{"compound": "Ba3Sr4Sn4", "space_group": "Immm", "method": "r2SCAN meta-GGA", "cell volume per atom [Å3/atom]": 40.9}
{"compound": "monoclinic AgHf2BO6", "space_group": "P2_1/c, #14", "method": "r2SCAN meta-GGA", "cell volume per atom [Å3/atom]": 11.7}
{"compound": "orthorhombic CsZnAcF6", "space_group": "Imma, #74", "method": "r2SCAN meta-GGA", "cell volume per atom [Å3/atom]": 18.3}
{"compound": "tetragonal SrMg2Ga", "space_group": "P4/nmm, #129", "method": "r2SCAN meta-GGA", "cell volume per atom [Å3/atom]": 27.2}